Simulation summary

Compound & Symmetry & Functional & Result \\
\hline
Bi$_{15}$Sc$_{16}$HfS$_{48}$ & #146 & r2SCAN meta-GGA & volume of the unit cell (hexagonal axes) 5714 Å³; number of formula units Z 3 \\
HfNbSe$_{4}$ & #156 & r2SCAN+rVV10 & volume of the unit cell (6 atoms) 145.0 Å³ \\